First-principles data

Compound	Space group	Theory	Result
NaLiNb2O6	R3	SevenNet-0 (machine-learned potential)	unit cell volume (hexagonal axes, 30 atoms) 359.9 Å³
MgAlInTe4	Ama2	PET-OMAD-S (machine-learned potential)	unit-cell volume 919.5 Å³; number of formula units Z 4
SrY2BeO5	Ima2	DFT-r2SCAN	volume of the conventional unit cell (36 atoms) 466.9 Å³; volume per atom 12.97 Å³
K3ScBr6	R-3	r2SCAN+rVV10	conventional cell volume (hexagonal axes) 1038 Å³; number of formula units Z 3